Calculated properties

We ran PBEsol + SOC on hexagonal PaPt3 (space group P6_3/mmc) and found that its ρ (I ∥ a) at 300 K is 32 μΩ·cm and its resistivity parallel to c at 300 K is 39 μΩ·cm.

We ran r²SCAN on hexagonal Sc3As2Te (space group P6_3/mmc) and found that its ρ (I ∥ a) at 300 K is 14 μΩ·cm and its resistivity parallel to c at 300 K is 420 μΩ·cm.

We ran r²SCAN on hexagonal YPtP (space group P-6m2) and found that its ρ (I ∥ a) at 300 K is 30 μΩ·cm and its resistivity parallel to c at 300 K is 25 μΩ·cm.

When orthorhombic titanium diarsenide (space group Pnnm) is calculated with r²SCAN, the ρ (I ∥ a) at 300 K is 190 μΩ·cm, the electrical resistivity along the b axis at 300 K is 55 μΩ·cm and the resistivity parallel to c at 300 K is 85 μΩ·cm.